Simulation summary

crystal  symmetry  method  AMSET-calculated hole mobility μh at 600 K [cm2/V·s]  AMSET power factor S²σ at optimal hole doping at 600 K [μW/(cm K²)]  thermoelectric power from AMSET for 10¹⁹ holes/cm³ at 600 K [μV K⁻¹]  peak p-type ZT at 600 K with an assumed lattice thermal conductivity  AMSET-calculated p-type mobility at 600 K along the axis with the second-highest mobility [cm2/V·s]  hole POP scattering rate at 600 K (undoped crystal) [per ps]
rhombohedral AlCdSbTe  No. 160  AMSET without the carriers' screening of phonons (r2SCAN's bands fitted to HSE06's, with spin-orbit coupling)  63  16.3  316  0.52  80  58.7